## Ba2NbZrO6 (P4/mmm)
SevenNet-0 (machine-learned potential) results
cell volume: 149.2 Å³
number of formula units Z: 1

## Cs2SnI3Cl (Immm)
r2SCAN+rVV10 results
unit-cell volume (Z = 2): 650.3 Å³

## NaS (P-6m2)
DFT (PBEsol) results
cell volume V (4 atoms): 88.76 Å³

## HgZnSiS4 (I-4)
r2SCAN meta-GGA results
unit-cell volume (Z = 2): 317.4 Å³

## scheelite LuVO4
PET-MAD-S 1.6 (machine-learned potential) results
cell volume (24 atoms): 271.4 Å³

## HfNb3C4 (Pm-3m)
PET-OMAD-S (machine-learned potential) results
volume of the unit cell: 90.33 Å³
number of atoms in the cell: 8

## MgCoGa (P4/nmm)
r2SCAN meta-GGA results
unit cell volume (Z = 2): 89.22 Å³

## Ca2PtH4 (I4/mmm)
DFT (PBEsol) results
volume of the conventional unit cell (Z = 2): 163.8 Å³

## Nb2WRe5N12 (Amm2)
r2SCAN meta-GGA results
unit cell volume: 442.0 Å³
number of formula units Z: 2

## VGa3 (C2/m)
r2SCAN meta-GGA results
unit cell volume: 241.3 Å³
number of formula units Z: 4
volume per atom: 15.08 Å³

## NaCl-type GaTe
r2SCAN meta-GGA results
volume of the unit cell (8 atoms): 201.5 Å³

## wurtzite InN (P63mc)
DFT (PBEsol) results
unit cell volume (Z = 2): 61.99 Å³
volume per atom: 15.50 Å³

## hcp Cu (P63/mmc)
DFT (PBEsol) results
volume of the unit cell (2 atoms): 22.74 Å³

## Chevrel-phase Mo3Te4
r2SCAN meta-GGA results
unit cell volume (hexagonal axes, Z = 6): 1111 Å³

## CaO
rigid-ion Morse (force field) results
volume of the conventional unit cell: 108.9 Å³
number of atoms in the cell: 8

## HgPbF6 (R-3)
r2SCAN meta-GGA results
remark: doubtful: two programs disagree under PBEsol
volume of the unit cell (hexagonal axes): 383.8 Å³
number of atoms in the cell: 24

## MnZnF4 (C2/c)
PET-OMat-S (machine-learned potential) results
unit cell volume (24 atoms): 295.3 Å³

## Ti4C2O (C2/m)
MACE-MPA-0 (machine-learned potential) results
volume of the unit cell (14 atoms): 160.3 Å³
volume per atom: 11.45 Å³

## Cu3Ga (P6_3/mmc)
r2SCAN meta-GGA results
unit cell volume: 96.88 Å³
number of formula units Z: 2

## In5GaP4Sb2 (C222)
DFT (PBEsol) results
volume of the conventional unit cell (24 atoms): 653.0 Å³
volume per atom: 27.21 Å³

## Rb4Nb3VO12 (I4mm)
r2SCAN+rVV10 results
volume of the unit cell: 615.6 Å³
number of atoms in the cell: 40

## Bi2O3 (R3m)
DFT-LDA results
cell volume (hexagonal axes): 265.5 Å³
number of formula units Z: 3

## rock-salt GeSe (Fm-3m)
PET-OMat-S (machine-learned potential) results
cell volume: 182.3 Å³
number of formula units Z: 4
volume per atom: 22.79 Å³

## ThRhP (P-6m2)
r2SCAN meta-GGA results
unit-cell volume: 59.13 Å³
number of atoms in the cell: 3
volume per atom: 19.71 Å³